Simulation summary

* Sr2Ca2Mn3TiO12 [Pm]: HSE06 calculated energy band gap 2.10 eV